First-principles data

Formula & Functional & Interface spacing [Å] \\
\hline
In (101) deposited on CeO$_2$ (111) & r²SCAN+rVV10 & 2.37 \\
NiAl (110) deposited on MgO (110) & r²SCAN+rVV10 & 2.12 \\
NiAl (110) deposited on polar orthorhombic hafnia-type ZrO$_2$ (110) & r²SCAN+rVV10 & 1.96 \\
Ni (001) deposited on LiTaO$_3$ (10$\bar{1}$0) & r²SCAN+rVV10 & 1.85 \\
Sb (0001) deposited on LaScO$_3$ (001) & r²SCAN+rVV10 & 2.70 \\
Sb(0001) on TiO2(110) (brookite structure) & r²SCAN+rVV10 & 2.50 \\
Ir (001) deposited on LaScO$_3$ (100) & r²SCAN+rVV10 & 1.58 \\
Au (001) deposited on polar orthorhombic hafnia-type HfO$_2$ (210) & r²SCAN+rVV10 & 2.05 \\
Mo (110) deposited on KCl (001) & r²SCAN+rVV10 & 2.91 \\
Ga (010) deposited on NaTaO$_3$ (001) & r²SCAN+rVV10 & 1.80 \\
Pt (001) deposited on Ta$_2$O$_5$ (110) & r²SCAN+rVV10 & 2.13 \\
Zn(0001) on CaZrO3(001) (orthorhombic perovskite structure) & r²SCAN+rVV10 & 2.30 \\
Ag (001) deposited on diamond-type C (001) & r²SCAN+rVV10 & 2.03 \\
Au (111) deposited on ZrO2-terminated BaZrO$_3$ (001) & r²SCAN+rVV10 & 2.60 \\
CuZn (110) deposited on ZnO (10$\bar{1}$0) & r²SCAN+rVV10 & 2.12 \\
CuAu (101) deposited on KBr (001) & r²SCAN+rVV10 & 2.90 \\
Sn (100) deposited on CaSnO$_3$ (001) & r²SCAN+rVV10 & 2.00 \\